DFT results

With r2SCAN+U, we obtain for GdTiO3 in Pnma a hole mass (along c) of 7.9 m_e, a hole mass (along b) of 8.1 m_e and a hole mass (along a) of 9.2 m_e.
With r2SCAN+rVV10, we obtain for SnI2 in C2/m a gap slope with pressure of -108 meV/GPa, a theoretical gap slope with log volume of 1.99 eV, a theoretical least direct gap slope with log volume of 0.74 eV and a hydrostatic bulk modulus of 18.5 GPa.
Calculations on ZnBeSe2 in I-42d with r2SCAN+rVV10 yield a magnetic moment of 0.00 μB/atom.
With r2SCAN+U shifted to the HSE06 gap, we obtain for CaFe4(PO4)4 in P-1 a theoretical onset above band gap of 1.12 eV, an onset of direct absorption at 10 per μm of 3.57 eV, a direct absorption at 589 nm of 0.31 per μm and an efficiency of an ideal solar cell 0.5 μm thick by direct absorption of 7.1 %.
Calculations on Ge43Se40Si17 glass with r2SCAN+rVV10 (remark: a learned potential made the glass) yield a density of 4.37 g/cm³.
With HSE06 hybrid DFT, we obtain for MoSI in F-43m a theoretical band gap of 1.71 eV.
With r2SCAN meta-GGA, we obtain for β-Sr2SiO4 a static dielectric constant of 12.3.
Calculations on neutral arsenic on the rhodium site in Ca2Rh3As in R-3m (24-atom cell) with DFT (PBEsol) yield a density of states within about 0.4 eV of the Fermi level of 0.505 states/eV per atom.
With r2SCAN meta-GGA, we obtain for CaRhPdGa2 in I-4m2 a width of hyperbolic range of 0.00 eV and a mean interband ε2 from 800 to 2500 nm of 29.
With HSE06 hybrid DFT, we obtain for Nb2Ir2GaSb in I-42d a theoretical band gap of 0.97 eV.
Calculations on TiMo2TaSi4 in Pmm2 (+3% uniaxial strain along [010], other dimensions held) with LAK yield a density of states within about 0.2 eV of the Fermi level of 0.415 states/eV per atom.
With r2SCAN meta-GGA, we obtain for CuAl in Pnma a resistivity times mean free path along worst axis of 13.4 ×10⁻¹⁶ Ω m².